First-principles data

ordered Ba0.5Ca0.5Ga2O4 (Imm2) by DFT (r2SCAN) → ε_s 11
Ru2MnGe (Fm-3m) by DFT (r2SCAN) → zero-point volume expansion 0.38 % of volume, 300 K volume 13.42 Å3/atom, density at 300 K 10.20 g/cm^3, bulk modulus K_0 in the static approximation 235 GPa, bulk modulus K at T = 0 K 232 GPa, bulk modulus K at T = 300 K 227 GPa
B2 Co1 Pt1 (Amm2), on the lattice of CoNiB2 by hybrid DFT (HSE06) → lowest optical-branch frequency at the BZ center (negative for an imaginary mode) 249.9 cm⁻¹
Mn1 Pd2 Pt5 (I4/mmm) by DFT (r2SCAN) → N_3d(E_F) of Mn in states/(eV·Mn atom) 0.18, N_4d(E_F) of Pd in states/(eV·Pd atom) 0.86, N_5d(E_F) of Pt in states/(eV·Pt atom) 0.89
c-BN(001)/RuAl interface by DFT (r2SCAN) → interfacial energy per unit area (γ_int) 4.02 J/m2
Ga1 O6 Sb1 Ti1 (P42nm) by DFT (r2SCAN) → mean energy of the longitudinal polar phonons 84 meV
ordered Ga0.75Al0.25N (Cmcm) by hybrid DFT (HSE06) → calculated E_gap 3.7 eV; vs measured: Ga0.75Al0.25N (alloy, amorphous): optical gap = 4.1 eV (film, from transmission cutoff near 300 nm, UV-visible transmission)
Au4 Ga3 Sn1 (Pmm2) by DFT (r2SCAN) → ρλ along the worst axis 19.3 ×10⁻¹⁶ Ω m²
Au1 Ca2 Pt2 (C2/c) by DFT (r2SCAN) (remark: metallic, and in good metals electrons carry most of the heat) → K/μ 2.83, longitudinal wave speed c_L 3.46 km/s, shear sound velocity 1.70 km/s, mean acoustic wave velocity 1.91 km/s, Debye temperature 205 K, minimal lattice thermal conductivity (k_min) 0.50 W m⁻¹ K⁻¹
Ba3 In1 La1 S6 (R-3c) by r²SCAN+rVV10 → average atomic basin volume of barium from Bader analysis 26.5 Å³, average atomic basin volume of lanthanum from Bader analysis 22.1 Å³, average atomic basin volume of indium from Bader analysis 14.8 Å³, average atomic basin volume of sulfur from Bader analysis 30.8 Å³
Ga3Al2P3Sb2 (Imm2) by mBEEF (remark: doubtful: it includes the strain energy of another functional's geometry) → formation energy from the elements -0.4 eV per atom
C7H7ClO4 (P-1), +4.5% biaxial strain in the (010) plane by r²SCAN+D3(BJ) (remark: doubtful) → CBM effective mass 7.21 m₀
SrTaAsO6 (P312) by DFT (r2SCAN) (remark: signs depend on the cell's orientation) → 22 component of the linear electro-optic tensor r -3.98 pm/V, 41 component of the linear electro-optic tensor r -0.43 pm/V
Ag1 C1 Cr1 Sc2 (P4/mmm) by DFT (r2SCAN) → density of states at the Fermi level 0.38 per eV per atom
F6 Li1 Rh1 (R-3) by DFT (r2SCAN) → m*_DOS (electrons) 14 m₀, conduction-band effective DOS at 300 K 1.4e+21 cm^-3, energy difference from the first conduction band to the next with the same spin 0.00 eV, hole effective mass 30 m₀, hole DOS mass m_dh 22 m₀, VB effective density of states at 300 K 2.6e+21 cm^-3
Ag1 La3 S7 Sn1 (P63), (11-20) facet, terminated by a half layer of Ag2Sn2S2 over 2 S, from the bulk band edges by hybrid DFT (HSE06) → valence band maximum below the vacuum level 6.1 eV
Sr6Zn2Al (Immm) by DFT (r2SCAN) → net magnetization 0.002 T, spin polarization of the density of states at the Fermi level 2 %
film of monoclinic SrAl4O7(001) on cubic C(100) by r²SCAN+rVV10 → d_min (film–substrate) 1.25 Å
a-Ge–Te–Se (17 at.% Ge, 28 at.% Te and 55 at.% Se) by r²SCAN+rVV10 (remark: a learned potential made the glass) → harmonic c_V at 500 K 0.268 kJ/(kg K), harmonic c_V at 600 K 0.269 kJ/(kg K)
Ag1 Cu1 Sn1 Te3 (P21/m) by r²SCAN+rVV10 → Sn-site V_zz -2.18 ×10²¹ V/m², electric field gradient asymmetry η at the tin nucleus 0.94
VFeAs2 (Pmc21) by DFT (r2SCAN) → V-site V_zz -3.09 ×10²¹ V/m², electric field gradient asymmetry η at the vanadium nucleus 0.62, magnitude of C_Q(V) 3.89 MHz, highest NQR transition frequency for V 0.800 MHz, Fe-site V_zz -2.49 ×10²¹ V/m², electric field gradient asymmetry η at the iron nucleus 0.40
Al1 Ge1 Pt4 Sc2 (Amm2) by DFT (r2SCAN) (remark: metallic, and in good metals electrons carry most of the heat) → K/μ 2.67, longitudinal wave speed c_L 4.53 km/s, shear sound velocity 2.26 km/s, mean acoustic wave velocity 2.54 km/s, Debye temperature 297 K, minimal lattice thermal conductivity (k_min) 0.78 W m⁻¹ K⁻¹
Au1 Ir2 Zn4 (Cmmm) by DFT (r2SCAN) → lattice constant a 5.912 Å, b 8.575 Å, lattice parameter c 4.233 Å, mass density 13.04 g/cm^3, mean nearest-neighbour distance 2.562 Å
La1 Sn1 Y2 (P4/mmm) by DFT (r2SCAN) → ⟨q_Bader⟩(La) 0.49 e, ⟨q_Bader⟩(Y) 0.84 e, ⟨q_Bader⟩(Sn) -2.17 e
Al1 Ti2 Zn1 (I4/mmm) by DFT-PBEsol → ρ(300 K) 22 uOhm cm
N2 Sc2 Zr1 (Immm) by phonons alone in PBEsol, at 300 K → electron mean free path at 300 K 7.1 nm
Cd1 K2 O4 Sn1 (I-4) by DFT-PBEsol → CBM effective mass 0.37 m₀
La4MnSe7 (Cm) by r²SCAN+rVV10 → C44 23.0 GPa, C55 18.1 GPa, C66 35.7 GPa, C15 -3.3 GPa, C25 1.6 GPa, C35 7.8 GPa
K4PuO4 (P-1) by r²SCAN+rVV10 → average atomic basin volume of potassium from Bader analysis 27.6 Å³, average atomic basin volume of plutonium from Bader analysis 15.6 Å³, average atomic basin volume of oxygen from Bader analysis 17.0 Å³
La2 P7 Ru12 (P-6) by DFT (r2SCAN) → ε′(633 nm) 7.6, imaginary permittivity ε″ at 633 nm 24
hexagonal BaNiO3(10-10)/trigonal SrMg2Sb2(0001) by r²SCAN+rVV10 with HSE06 band edges → barrier height for holes going from BaNiO3 to SrMg2Sb2 -2.63 eV, barrier height for electrons going from SrMg2Sb2 to BaNiO3 -0.724 eV
ZrVSnSe6 (Cm), sheet, 2 layers by r²SCAN+D3(BJ) → net magnetic moment μ 0.1 μ_B/atom